DFT results

Compound & Symmetry & Functional & Vibrational entropy (50 K) [J/(mol K)] & Vibrational entropy (100 K) [J/(mol K)] & Vibrational entropy (200 K) [J/(mol K)] & Vibrational entropy (298 K) [J/(mol K)] & Vibrational entropy (600 K) [J/(mol K)] & Vibrational entropy (1000 K) [J/(mol K)] \\
\hline
AlGaCu$_{2}$Se$_{2}$S$_{2}$ & No. 5 & r2SCAN & 28.8 & 84.8 & 181.6 & 250.4 & 383.2 & 483.2 \\
CuLa$_{3}$GeS$_{7}$ & No. 173 & r2SCAN & 38 & 122 & 270 & 376 & 575 & 726 \\